{"compound": "Ga3In3S2Te4", "space_group": "Cm, #8", "method": "LDA", "calculated band-gap energy [eV]": 0.8}
{"compound": "rubidium lithium lutetium fluoride Rb2LiLuF6", "space_group": "Fm-3m, #225", "method": "r2SCAN", "E_form [eV atom⁻¹]": -3.6}
{"compound": "Cs3Sb (tricesium antimonide)", "space_group": "P6_3/mmc, #194", "method": "r2SCAN + SOC", "r2SCAN-calculated gap including spin-orbit effects [eV]": 0.34, "lab value": "Cs3Sb (cubic, approximately NaTl type): band gap = 1.6 eV (p-type)"}
{"compound": "Mg-Pd-Sn compound Mg3PdSn", "space_group": "Pmma, #51", "method": "r2SCAN", "Pd 4d PDOS at E_F (states/eV/Pd atom)": 0.083, "Sn 5s PDOS at E_F (states/eV/Sn atom)": 0.063, "Sn 5p PDOS at E_F (states/eV/Sn atom)": 0.43}
{"compound": "titanium silver gallium carbide Ti4AgGaC2", "space_group": "P6_3/mmc, #194", "method": "r2SCAN", "principal component of the electric field gradient at the carbon site [×10²¹ V/m²]": 0.22, "EFG asymmetry parameter η at the C site": 0.00}
{"compound": "yttrium aluminum oxide Y3AlO6", "space_group": "R-3, #148", "method": "r2SCAN", "modulus of rigidity [GPa]": 70.5, "Young's modulus E [GPa]": 185, "Poisson's ratio": 0.31, "volumetric mass density [g/cm³]": 4.96, "B [GPa]": 162, "elastic anisotropy index Aᵁ": 0.47}
{"compound": "GaAgSe2O8", "space_group": "C2/m, #12", "method": "LDA", "conduction-band effective mass [m_e]": 0.40}
{"compound": "V2CS", "space_group": "R-3m, #166", "method": "PBEsol", "elastic modulus C13 [GPa]": 157.2, "elastic modulus C33 [GPa]": 387.1, "elastic modulus C44 [GPa]": 119.3, "isotropic Poisson ratio (VRH)": 0.259, "v_L (polycrystal) [km/s]": 8.343, "transverse sound velocity v_t of the polycrystalline aggregate [km/s]": 4.760}